hexagonal Gd3Co11B4 (P6/mmm, #191) by DFT (r2SCAN) -> volume of the unit cell (Z = 1) 214.6 Å³
tetragonal Mo3Ru (P4/mmm, #123) by PET-OMAD-S (machine-learned potential) -> unit cell volume 59.68 Å³, number of atoms in the cell 4, volume per atom 14.92 Å³
cubic Ba3WS6 (Fm-3m, #225) by PET-MAD-S 1.6 (machine-learned potential) -> unit cell volume 1158 Å³, number of atoms in the cell 40, volume per atom 28.94 Å³
orthorhombic I3F (Cmc2_1, #36) by SCAN+rVV10 -> volume of the conventional unit cell (16 atoms) 568.0 Å³
CaAuMgZnGa (C2) by vdW-DF3-opt1 -> cell volume V (Z = 2) 201.0 Å³, volume per atom 20.10 Å³
tetragonal Ca2TiSnO6 (I4/m, #87) by DFT-PBE -> conventional cell volume (20 atoms) 247.5 Å³
hexagonal Zr5MnTl3 (P6_3/mcm, #193) by DFT (r2SCAN) -> volume of the conventional unit cell (Z = 2) 396.9 Å³
Co2LiSi (Fm-3m) by DFT (LDA) -> volume of the unit cell 152.6 Å³, number of atoms in the cell 16, volume per atom 9.538 Å³
Pd4Sn (Cmmm) by DFT (r2SCAN) -> cell volume 173.9 Å³, number of formula units Z 2
tetragonal BaAu2InSn (I-4m2, #119) by DFT (r2SCAN) -> conventional cell volume (10 atoms) 262.8 Å³
trigonal LiLaSe2 (P-3m1, #164) by DFT-PBEsol -> volume of the conventional unit cell 101.9 Å³, number of atoms in the cell 4
monoclinic BaSrAg2Au2Sn2Se8 (P2, #3) by DFT-PBEsol -> volume of the conventional unit cell 433.0 Å³, number of formula units Z 1
In4AlP4Sb (R3m) by GFN1-xTB (tight binding) -> unit cell volume (hexagonal axes, 30 atoms) 792.0 Å³
tetragonal EuGaN (P4/nmm, #129) by DFT (r2SCAN) -> cell volume V 101.4 Å³, number of atoms in the cell 6, volume per atom 16.90 Å³
monoclinic Cu2HgGeS3Se (Cm, #8) by DFT (r2SCAN) -> cell volume V (16 atoms) 333.4 Å³, volume per atom 20.84 Å³
tetragonal MgNiFeSnSe4 (P-4m2, #115) by r²SCAN+rVV10 -> conventional cell volume 346.7 Å³, number of atoms in the cell 16